Calculated properties

[DFT-r2SCAN] Sc6MnNi (P21/m): volume of the unit cell = 681.9 Å³, number of atoms in the cell = 32
[PET-OMat-S (machine-learned potential)] TaTi2C3 (P-3m1): volume of the unit cell (Z = 1) = 63.40 Å³